Computed values

RbSiF5 [Pna21] by PBE0 -> magnetic moment 0.00 μB/formula unit